Crystal  Symmetry  System  Theory  Remark  Result  experimental value
CdMg2Se3  Cc, No. 9  XPS Mg 2p3/2 signal  hybrid DFT (HSE06)  -  E_B measured from E_VBM 48.86 eV  -
SnTl2Cs2Br6  C2/m, No. 12  -  r2SCAN+rVV10  -  conduction-band effective mass 0.57 m_0  -
Ga5RuSc  P4/mmm, No. 123  -  MS1  -  electronic density of states near the Fermi level (within about 0.2 eV) 0.342 states/eV per atom  -
amorphous Te35Si33Ge32  -  -  r2SCAN+rVV10  a learned potential made the glass  average BEC of Ge 0.79 e; average BEC of Si 0.65 e; average BEC of Te -1.37 e  -
Fe3ZnSr4O12  Im-3m, No. 229  -  r2SCAN+U  -  CIELAB lightness 58; CIE 1976 a* coordinate 4; colour coordinate b* -18; CIELAB chroma C* 19  -
Ni5CrAs  P4/mmm, No. 123  -  DFT (r2SCAN)  -  plasma frequency 3.07 eV; root mean square (RMS) electron velocity on the Fermi surface 2.05 ×10⁵ m/s; product of electrical resistivity ρ and carrier mean free path λ 13.9 ×10⁻¹⁶ Ω m²; ω_p,min 3.00 eV; Drude plasma energy (maximum over directions) 3.22 eV; best-axis ρλ 13.7 ×10⁻¹⁶ Ω m²  -
In3Sb  Pmmm, No. 47  -  hybrid DFT (HSE06)  -  calculated band gap with SOC 0.00 eV  -
trigonal Se  P3121  -1% biaxial strain in the (10-10) plane  PET-OMat-S+D3(BJ) (machine-learned potential)  -  directionally averaged lattice thermal conductivity κ_L at room temperature 2.782 W m⁻¹ K⁻¹; in-plane (⊥ c) lattice thermal conductivity at room temperature 1.806 W m⁻¹ K⁻¹; lattice contribution to the c-axis thermal conductivity at room temperature 4.733 W m⁻¹ K⁻¹; average lattice thermal conductivity of the isotopically pure crystal at room temperature 2.830 W m⁻¹ K⁻¹  unstrained Se (P3121): thermal conductivity = 4.5 W/(m K) (along c, 300 K); unstrained Se (gray (trigonal), P3121): thermal conductivity = 1.37 W/(m K) (in the basal plane, 273 K); unstrained Se (hexagonal, P3121): thermal conductivity = 0.02 W/(cm K) (300 K)
Y4SbSe3  I4/mmm, No. 139  -  r2SCAN+rVV10  -  plasma frequency 5.21 eV; root mean square (RMS) electron velocity on the Fermi surface 7.62 ×10⁵ m/s; product of electrical resistivity ρ and carrier mean free path λ 14.5 ×10⁻¹⁶ Ω m²; ω_p,min 4.80 eV; Drude plasma energy (maximum over directions) 5.40 eV; best-axis ρλ 13.7 ×10⁻¹⁶ Ω m²  -
IrCoCuS4  Imma, No. 74  -  DFT (r2SCAN)  -  magnitude of the Co quadrupole coupling constant 34.8 MHz; highest Co NQR frequency 7.39 MHz  -
RbCs3Po2  P-4m2, No. 115  -  r2SCAN+rVV10  -  effective hole mass parallel to the ab plane 4.0 m_0; hole eff. mass (c direction) 2.2 m_0  -
Nb4Ta2Ba7O21  R-3m, No. 166  -  DFT (r2SCAN)  -  plasma frequency 1.79 eV; root mean square (RMS) electron velocity on the Fermi surface 3.53 ×10⁵ m/s; product of electrical resistivity ρ and carrier mean free path λ 58.1 ×10⁻¹⁶ Ω m²; ω_p,min 0.02 eV; Drude plasma energy (maximum over directions) 2.19 eV; best-axis ρλ 38.7 ×10⁻¹⁶ Ω m²  -